DFT results

wurtzite gallium nitride in P6_3mc, lithium substitutional on gallium next to an interstitial lithium atom (Li_{Ga}–Li_{i})
functional: DFT (r2SCAN)
acceptor level (0/−1) above Ev: 0.22 eV

YAgSeS in P3m1, 3 + 3 superlattice
functional: DFT (PBEsol)
ΔHf: -1.28 eV per atom

ErLuNi2Ga4 in Amm2
functional: DFT (PBEsol)
total magnetic moment per atom: 0.34 μB/atom

Ti3Sb in Cmcm
functional: DFT (PBEsol)
ΔHf: -0.41 eV per atom

BaSrPt2Ga2 in P-3m1
functional: DFT (PBEsol)
ΔHf: -0.76 eV per atom

C8H12Br2O4 in P2_1/c, vacancy on the oxygen sublattice (V_{O}), 4e site (0.12, 0.07, 0.11), in equilibrium with the decomposition products of the host
functional: r2SCAN+rVV10 with HSE06 band edges
remark: Its formation energy is below zero at every Fermi level, so either the crystal takes up this defect in bulk, or a competing phase that would limit it isn't listed
charge-state +1 formation energy (EF at the VB maximum): -0.11 eV
charge-state 0 formation energy (EF at the VB maximum): -0.51 eV
charge-state -1 formation energy (EF at the VB maximum): 4.11 eV
charge-state -2 formation energy (EF at the VB maximum): 9.87 eV

Na4UO5 in I4/m
functional: r2SCAN+rVV10
shear modulus G: 44 GPa
Young's modulus E: 107 GPa

YSc2Mg2 in Cmcm
functional: DFT (r2SCAN)
remark: the magnetic order is undecided
maximum atomic magnetic moment μ_max: 0.29 Bohr magnetons
μ0M: 0.12 T
unsigned degree of spin polarisation at EF: 6 %
energy change from FM to the most stable non-FM ordering: 0.0 meV per magnetic atom